First-principles data

- Sc3ZrPt12 [P4/mmm]: r2SCAN heat of formation -1.13 eV atom⁻¹